First-principles data

We ran r2SCAN meta-GGA on cubic Nb3AlC [#221] and found that its D_calc is 6.69 g/cc, its energy relative to competing phases is 298 meV per atom, its cohesive energy of the solid is 6.33 eV per atom and its total density of states (TDOS) at EF is 1.15 per eV per atom.